First-principles data

AlInAg₂O₄ (P3̄m1) by r2SCAN → r.m.s. amplitude of thermal vibration of O along the c-axis at T = 298 K 0.074 angstrom, rms thermal displacement of O atoms normal to the c axis at 298 K 0.082 angstrom
NaLa2TaO6 (P21/c) by r2SCAN → r.m.s. amplitude of vibration of tantalum parallel to the a axis at 298 K 0.065 angstrom, u_rms(Ta) along b at 298 K 0.065 angstrom, r.m.s. amplitude of thermal vibration of Ta along the c-axis at T = 298 K 0.066 angstrom, r.m.s. amplitude of vibration of oxygen parallel to the a axis at 298 K 0.093 angstrom, u_rms(O) along b at 298 K 0.091 angstrom, r.m.s. amplitude of thermal vibration of O along the c-axis at T = 298 K 0.097 angstrom
Pb₂CO₃F₂ (Pbcn) by r2SCAN → r.m.s. amplitude of vibration of oxygen parallel to the a axis at 298 K 0.147 angstrom, u_rms(O) along b at 298 K 0.119 angstrom, r.m.s. amplitude of thermal vibration of O along the c-axis at T = 298 K 0.171 angstrom, r.m.s. amplitude of vibration of fluorine parallel to the a axis at 298 K 0.118 angstrom, u_rms(F) along b at 298 K 0.142 angstrom, r.m.s. amplitude of thermal vibration of F along the c-axis at T = 298 K 0.130 angstrom
Cr₂GaBiS₆ (P2₁/m) by r2SCAN → r.m.s. amplitude of vibration of chromium parallel to the a axis at 298 K 0.087 angstrom, u_rms(Cr) along b at 298 K 0.074 angstrom, r.m.s. amplitude of thermal vibration of Cr along the c-axis at T = 298 K 0.081 angstrom, r.m.s. amplitude of vibration of sulfur parallel to the a axis at 298 K 0.097 angstrom, u_rms(S) along b at 298 K 0.084 angstrom, r.m.s. amplitude of thermal vibration of S along the c-axis at T = 298 K 0.093 angstrom
LaMgCuP2 (P3m1) by r2SCAN → r.m.s. amplitude of thermal vibration of P along the c-axis at T = 298 K 0.083 angstrom, rms thermal displacement of P atoms normal to the c axis at 298 K 0.080 angstrom
SnGa₄Ba₄Se₁₂ (P4̄2₁c) by r2SCAN+rVV10 → r.m.s. amplitude of thermal vibration of Ba along the c-axis at T = 298 K 0.115 angstrom, rms thermal displacement of Ba atoms normal to the c axis at 298 K 0.129 angstrom, r.m.s. amplitude of thermal vibration of Ga along the c-axis at T = 298 K 0.102 angstrom, rms thermal displacement of Ga atoms normal to the c axis at 298 K 0.114 angstrom, r.m.s. amplitude of thermal vibration of Sn along the c-axis at T = 298 K 0.106 angstrom, rms thermal displacement of Sn atoms normal to the c axis at 298 K 0.113 angstrom
MnCs₃O₃ (P1̄) by r2SCAN+U → r.m.s. amplitude of vibration of cesium parallel to the a axis at 298 K 0.143 angstrom, u_rms(Cs) along b at 298 K 0.140 angstrom, r.m.s. amplitude of thermal vibration of Cs along the c-axis at T = 298 K 0.146 angstrom, r.m.s. amplitude of vibration of manganese parallel to the a axis at 298 K 0.102 angstrom, u_rms(Mn) along b at 298 K 0.115 angstrom, r.m.s. amplitude of thermal vibration of Mn along the c-axis at T = 298 K 0.115 angstrom
CrGaMgS₄ (Imma) by r2SCAN → r.m.s. amplitude of vibration of magnesium parallel to the a axis at 298 K 0.095 angstrom, u_rms(Mg) along b at 298 K 0.093 angstrom, r.m.s. amplitude of thermal vibration of Mg along the c-axis at T = 298 K 0.092 angstrom, r.m.s. amplitude of vibration of gallium parallel to the a axis at 298 K 0.089 angstrom, u_rms(Ga) along b at 298 K 0.103 angstrom, r.m.s. amplitude of thermal vibration of Ga along the c-axis at T = 298 K 0.096 angstrom